First-principles data

Calculations on CaCoH3 (space group Pm-3m) with DFT-r2SCAN yield a net spin moment of 0.0 μB per atom. Calculations on Hf3ZrPd4Ge4 (space group Pm) with r2SCAN+SOC yield a calculated band-gap energy of 0.0 eV. Calculations on RbAgMgSe2 (space group Cmme) with r2SCAN+rVV10 yield a V/N of 28 Å^3/atom. Calculations on B2 LiPd with DFT-r2SCAN yield a lightness (L*) of 80, a color coordinate a* of -1, a color parameter b* of 2 and a CIELAB chroma C* of 3. With DFT-r2SCAN, we obtain for Mn4Co8Ge3P (space group Pm-3m) a B0 of 218 GPa. With rSCAN, we obtain for Sc2Ge2Se7 (space group C2/m) a density of states within about 0.4 eV of the Fermi energy of 0.194 states/eV per atom. Calculations on TaAg2In (space group P4mm) (at the lattice parameters of ZrAg2In) with DFT-PBEsol yield a density of states within about 0.2 eV of the Fermi energy of 0.478 states/eV per atom, a mean carrier speed at the Fermi energy of 5.430 10⁵ m/s, an orientationally averaged unscreened plasma frequency of 4.646 eV, an ab-plane unscreened plasma frequency of 4.755 eV, a Drude plasma energy ħω_p along the c axis of 4.419 eV and an orientation-averaged ρλ product of 13.33 10⁻¹⁶ Ω m². With DFT-r2SCAN, we obtain for Y3BS6 (space group Cmc21) a ratio of bulk modulus to shear modulus of 2.19, a vl of 5.61 km s⁻¹, a shear wave velocity of 2.99 km s⁻¹, an average sound velocity of 3.34 km s⁻¹, a θ_Debye of 358 K and a minimum lattice thermal conductivity of 0.83 W/m·K.